Calculations on a neutral Hg-on-Mg antisite in MgCd2HgTe4 (I-42m) (40-atom cell, from the pure elements) with DFT (LDA) (remark: doubtful: it includes the strain energy of another functional's geometry) yield a defect formation energy of 1.31 eV.
With DFT-r2SCAN, we obtain for a neutral F monovacancy (V_F) in Ba3B6O11F2 (P21) (site 2a at 0.37 0.93 0.39, F-rich) a defect formation energy of 6.62 eV.
Calculations on a neutral As self-interstitial (As_i) in Rb2As3 (Fmmm) (30-atom cell, As-rich) with DFT-PBEsol yield a defect formation energy of 1.06 eV.
With DFT-r2SCAN, we obtain for a neutral Sc interstitial in ScPtGe (Pnma) (24-atom cell, from the pure elements) (remark: doubtful: the cell, or its vacuum, may be too small for this result) a defect formation energy of 2.26 eV.
With DFT (LDA), we obtain for neutral H at an interstitial site (H_i) in Ca2Ni4AlSi3 (P-4m2) (30-atom cell, from the pure elements) (remark: doubtful: it includes the strain energy of another functional's geometry) a defect formation energy of -0.52 eV.
With rVV10, we obtain for neutral H at an interstitial site (H_i) in TlCdF2Cl (P4mm) (30-atom cell, from the pure elements) a defect formation energy of 1.50 eV.
With rVV10, we obtain for a neutral Te antisite on the S site (Te_S) (site 1 of 3) in Pb4S3Te (Pm) (32-atom cell, from the pure elements) a defect formation energy of 0.58 eV.
With DFT-r2SCAN, we obtain for a neutral O vacancy (next to 1 Nb and 1 Ti) in Ba3NbTi2O9 (P-3m1) (30-atom cell, from the pure elements) a defect formation energy of 6.61 eV.
With DFT-HSE06, we obtain for a neutral Au monovacancy (V_Au) in La2AuAl7 (P4mm) (40-atom cell, from the pure elements) (remark: doubtful: it includes the strain energy of another functional's geometry) a defect formation energy of 2.34 eV.
Calculations on a neutral Ge vacancy in CaRhGeSi2 (I4mm) (25-atom cell, from the pure elements) with rMS-RPBEl (remark: doubtful: it includes the strain energy of another functional's geometry) yield a defect formation energy of 1.88 eV.
With r2SCAN+rVV10, we obtain for a neutral O monovacancy (V_O) in B2S2O9 (C2) (site 4c at 0.17 0.35 0.58, O-rich) a defect formation energy of 1.94 eV.
With DFT-r2SCAN, we obtain for a neutral B monovacancy (V_B) in Ti4BN2 (Cmcm) (B-rich) a defect formation energy of 2.02 eV.
Calculations on a neutral Cu vacancy in BaCu(CO3)F2 (Pbcm) (Cu-rich) with DFT-r2SCAN yield a defect formation energy of 2.69 eV.
Calculations on a neutral Te monovacancy (V_Te) in BaPTe3 (P21/c) (site 4e at 0.14 0.2 0.96, Te-rich) with r2SCAN+rVV10 yield a defect formation energy of 0.66 eV.
With DFT (LDA), we obtain for a neutral Sn monovacancy (V_Sn) in SnSi4 (I-4m2) (30-atom cell, Sn-rich) (remark: doubtful: it includes the strain energy of another functional's geometry) a defect formation energy of 2.54 eV.
With DFT-HSE06, we obtain for a neutral Zr monovacancy (V_Zr) in ZrTi3N (Pm-3m) (35-atom cell, from the pure elements) (remark: doubtful: it includes the strain energy of another functional's geometry) a defect formation energy of 2.43 eV.